Computed values

crystal	space group	method	absorption cross section per particle volume (C_abs/V) for a small sphere immersed in water, 400 to 700 nm [μm²/μm³]	absorption cross section per particle volume (C_abs/V) for a small sphere immersed in water, 700 to 1350 nm [μm²/μm³]
Ir3In2S2	R-3m, rhombohedral	DFT (r2SCAN)	14	2.9
LaIrCu4	Cmmm, orthorhombic	DFT (r2SCAN)	15	4.0
Hf2MoPt	Fm-3m, cubic	DFT (r2SCAN)	12	3.8
YIrP	P63/mmc, hexagonal	DFT (r2SCAN)	24	6.2
BaPtAu3	P63/mmc, hexagonal	DFT (r2SCAN)	17	5.7
ScRu2In	P4/mmm, tetragonal	DFT (r2SCAN)	13	8.6
ZrAuZn	P63/mmc, hexagonal	DFT (r2SCAN)	15	4.1
Sr2YZn6	P6/mmm	DFT (r2SCAN)	41	4.9
Ti5Sn3Si	P63/mcm, hexagonal	DFT (r2SCAN)	14	4.9
Ti4Ru5Sn	P4/mmm, tetragonal	DFT (r2SCAN)	6.6	2.1
HfMoZn4	F-43m, cubic	DFT (r2SCAN)	11	5.4
Mg3PdCu2	P-3m1, trigonal	DFT (r2SCAN)	20	2.2
Pd3SnTe	Pmmn, orthorhombic	r²SCAN+rVV10	23	3.8
La2Au4Zn3Sn	P-4m2, tetragonal	DFT (r2SCAN)	23	5.0
Sr2Ag4AlSn3	P-4m2, tetragonal	DFT (r2SCAN)	27	5.9
Zr2Ni4GaSb	P-3m1, trigonal	DFT (r2SCAN)	11	5.4
ZrFe4Sb	F-43m, cubic	DFT (r2SCAN)	11	3.1
Y2Pt4ZnSn3	P-4m2, tetragonal	DFT (r2SCAN)	21	7.1
Sc2Mg3	R-3m, rhombohedral	DFT (r2SCAN)	20	3.2
Mg6RhIn2	P-62m, hexagonal	DFT (r2SCAN)	12	3.3
Ba3Pb2PaO9	P-3m1, trigonal	DFT (r2SCAN)	6.1	2.8
LaNiPdAl	P-3m1, trigonal	DFT (r2SCAN)	20	6.7
Sr2Ag2Al3	C2/m, monoclinic	DFT (r2SCAN)	19	6.2
YRh2Sn	Fm-3m	DFT (r2SCAN)	14	5.5
ScTaNi4Al2	P4/mmm, tetragonal	DFT (r2SCAN)	13	8.7
Ta2Ru3Ga	Cmmm, orthorhombic	DFT (r2SCAN)	6.4	4.1
Ti3TaMo8	Immm	DFT (r2SCAN)	9.8	3.8
RbAcAu2Sb2	P-3m1	r²SCAN+rVV10	12	3.1
Sc2RhCuGa4	Amm2, orthorhombic	DFT (r2SCAN)	14	5.2
Ti2NbAlC	P4/mmm	DFT (r2SCAN)	9.8	6.1
Pt6CuSn	P4/mmm, tetragonal	DFT (r2SCAN)	12	4.3
CaLaPd4Ge2	P-6m2	DFT (r2SCAN)	27	6.5